Simulation summary

[r2SCAN+rVV10] amorphous Si68Ca25Zr7 oxynitride with 5% N (remark: a learned potential made the glass): amorphous limit of thermal conductivity (Cahill–Pohl) at 300 K = 1.0 W m⁻¹ K⁻¹, high-temperature minimum thermal conductivity (Cahill model) = 1.1 W m⁻¹ K⁻¹, longitudinal sound velocity v_l = 5.55 km s⁻¹, shear wave speed = 3.13 km s⁻¹
[r2SCAN+rVV10] amorphous As35Te53S12 (remark: a learned potential made the glass; its conductivities tend to be high): amorphous limit of thermal conductivity (Cahill–Pohl) at 300 K = 0.25 W m⁻¹ K⁻¹, high-temperature minimum thermal conductivity (Cahill model) = 0.25 W m⁻¹ K⁻¹, longitudinal sound velocity v_l = 2.23 km s⁻¹, shear wave speed = 1.17 km s⁻¹